{"compound": "TaPd5", "space_group": "Cmmm", "system": "(0 1 0) surface plane", "method": "DFT-r2SCAN", "vacuum work function [eV]": 4.40}